LiPr2(CN2)2F3 (space group C2/c, monoclinic) was studied in r2SCAN (remark: 4f levels left out), where its band gap pressure coefficient equals 8.5 meV/GPa, its calculated band gap volume deformation potential equals -0.83 eV, its calculated derivative of the smallest direct gap with respect to ln V equals -1.95 eV and its incompressibility K equals 97.8 GPa. Ba3Ca2Ge2N6 (space group C2/c, monoclinic) was studied in r2SCAN, where its band gap pressure coefficient equals 44.7 meV/GPa, its calculated band gap volume deformation potential equals -3.25 eV, its calculated derivative of the smallest direct gap with respect to ln V equals -2.69 eV and its incompressibility K equals 72.8 GPa. MgIrF6 (space group R-3, rhombohedral) was studied in r2SCAN, where its band gap pressure coefficient equals 5.6 meV/GPa, its calculated band gap volume deformation potential equals -0.16 eV, its calculated derivative of the smallest direct gap with respect to ln V equals 0.28 eV, its d ln μ/d ln V of the magnetic moment μ equals 0.02 and its incompressibility K equals 28.6 GPa. Na2CrH2F8 (space group C2/m, monoclinic) was studied in r²SCAN+U, where its band gap pressure coefficient equals -5.1 meV/GPa, its calculated band gap volume deformation potential equals 0.19 eV, its calculated derivative of the smallest direct gap with respect to ln V equals 0.19 eV, its d ln μ/d ln V of the magnetic moment μ equals 0.05 and its incompressibility K equals 36.2 GPa.